{"compound": "tetragonal La2PtGa8", "space_group": "P4/mmm", "method": "r2SCAN meta-GGA", "width of hyperbolic range [eV]": 0.00, "mean interband ε2 from 800 to 2500 nm": 45}
{"compound": "tetragonal Ta3Rh", "space_group": "P4/mmm", "method": "r2SCAN meta-GGA", "width of hyperbolic range [eV]": 0.00, "mean interband ε2 from 800 to 2500 nm": 53}
{"compound": "tetragonal Ni5SiS2", "space_group": "I4/mmm", "method": "r2SCAN+rVV10", "width of hyperbolic range [eV]": 0.00, "mean interband ε2 from 800 to 2500 nm": 31}
{"compound": "tetragonal Ca2Zn4In3Al", "space_group": "P-4m2", "method": "r2SCAN meta-GGA", "width of hyperbolic range [eV]": 0.00, "mean interband ε2 from 800 to 2500 nm": 17}
{"compound": "La3Ag2Zn7", "space_group": "R-3m", "method": "r2SCAN meta-GGA", "width of hyperbolic range [eV]": 0.00, "mean interband ε2 from 800 to 2500 nm": 61}
{"compound": "rhombohedral CaPd2Ga", "space_group": "R-3m", "method": "r2SCAN meta-GGA", "width of hyperbolic range [eV]": 0.18, "mean interband ε2 from 800 to 2500 nm": 4.7}
{"compound": "BaPdAgSn2", "space_group": "I-4m2", "method": "r2SCAN meta-GGA", "width of hyperbolic range [eV]": 0.00, "mean interband ε2 from 800 to 2500 nm": 16}
{"compound": "hexagonal Hf3RhIrCuAl3", "space_group": "P-6", "method": "r2SCAN meta-GGA", "width of hyperbolic range [eV]": 0.41, "mean interband ε2 from 800 to 2500 nm": 32}
{"compound": "tetragonal Sr2Pt3Ga4Sn", "space_group": "P-4m2", "method": "r2SCAN meta-GGA", "width of hyperbolic range [eV]": 0.00, "mean interband ε2 from 800 to 2500 nm": 33}
{"compound": "orthorhombic Ag5Al7", "space_group": "Amm2", "method": "r2SCAN meta-GGA", "width of hyperbolic range [eV]": 0.00, "mean interband ε2 from 800 to 2500 nm": 75}
{"compound": "orthorhombic TiTa2Ir", "space_group": "Ama2", "method": "r2SCAN meta-GGA", "width of hyperbolic range [eV]": 0.00, "mean interband ε2 from 800 to 2500 nm": 47}
{"compound": "monoclinic CuIn3", "space_group": "P2_1/m", "method": "r2SCAN meta-GGA", "width of hyperbolic range [eV]": 0.00, "mean interband ε2 from 800 to 2500 nm": 68}
{"compound": "orthorhombic GaAl3", "space_group": "Pmmm", "method": "r2SCAN meta-GGA", "width of hyperbolic range [eV]": 0.00, "mean interband ε2 from 800 to 2500 nm": 56}
{"compound": "orthorhombic MgRhAl3", "space_group": "Pnma", "method": "r2SCAN meta-GGA", "width of hyperbolic range [eV]": 0.00, "mean interband ε2 from 800 to 2500 nm": 53}
{"compound": "tetragonal BaMg6In2", "space_group": "P4/mmm", "method": "r2SCAN meta-GGA", "width of hyperbolic range [eV]": 0.00, "mean interband ε2 from 800 to 2500 nm": 41}